Simulation summary

r2SCAN+rVV10 predicts that molybdenum disulfide/bismuth triiodide bilayer has an E_b of 12.44 meV Å⁻², an interlayer spacing of 3.55 angstrom and an interface dipole potential step of 0.075 eV.
r2SCAN+rVV10 predicts that MoTeS/tungsten diselenide bilayer has an E_b of 17.75 meV Å⁻², an interlayer spacing of 3.421 angstrom and an interface dipole potential step of 0.108 eV.